Task: estimate the r2SCAN + spin-orbit coupling result for electrons in Al2Cu2Te3S (space group #5).
Answer: S at carrier concentration 1e+18 cm⁻³ and T = 900 K -530 μV K⁻¹, S at carrier concentration 1e+19 cm⁻³ and T = 900 K -340 μV K⁻¹, S at carrier concentration 1e+20 cm⁻³ and T = 900 K -200 μV K⁻¹ and S at carrier concentration 1e+21 cm⁻³ and T = 900 K -108 μV K⁻¹